DFT results

* CdFe<sub>2</sub>LaO<sub>6</sub> [Pmc2<sub>1</sub>, orthorhombic]: r2SCAN+U (remark: the magnetic order is undecided) net moment per formula unit 0.00 μB
* NbMn [Cmmm]: DFT (PBE) (remark: another spin order may be lower) magnetic moment 0.64 μB/formula unit
* caesium cadmium triiodide [P6<sub>3</sub>/mmc, hexagonal]: DFT (PBE) net moment 0.00 μB/formula unit
* plutonium(III) chloride [P6<sub>3</sub>/m, hexagonal]: DFT (PBEsol) net magnetic moment 5.0 μB per formula unit